DFT results

## ZnGe₀.₈₉₃Si₀.₁₀₇As₂ (I4̄2d), random-alloy phase
hybrid DFT (HSE06) results
computed band gap: 1.1 eV

## monoclinic Nd₂(CN₂)₃ (C2/m)
DFT (r2SCAN) results
remark: 4f levels left out
computed band gap: 2.8 eV

## orthorhombic BaY₂O₄ (Cmcm)
hybrid DFT (HSE06) results
computed band gap: 4.4 eV

## LiTlAl2Br8 (P-3)
hybrid DFT (HSE06) results
computed band gap: 5.5 eV

## trigonal CsNO₃
hybrid DFT (HSE06) results
computed band gap: 5.5 eV

## rhombohedral PbCd₃Te₄ (R3m), using the PbZn₃Te₄ cell parameters
DFT (r2SCAN) results
computed band gap: 1.0 eV

## orthorhombic Hf₂PtPd (Amm2)
HISS results
computed band gap: 0.0 eV

## CsCuS6 (P-1), on the r2SCAN+rVV10 structure
an optimally tuned hybrid with spin-orbit coupling results
computed band gap: 2.4 eV
measured: band gap 2.2 eV

## tetragonal Ga₂GeS (110) (I4̄2d), 11.9 Å thick film
DFT (r2SCAN) results
computed band gap: 1.2 eV

## triclinic CaMg₃Sb₂N₆ (P1)
HISS+SOC results
computed band gap: 3.4 eV

## Ni0.875Zn0.125WO4 (P2/c), random alloy
hybrid DFT (HSE06) results
computed band gap: 4.1 eV

## cubic Rh₃Bi (Pm3̄m)
hybrid DFT (HSE06) results
computed band gap: 0.0 eV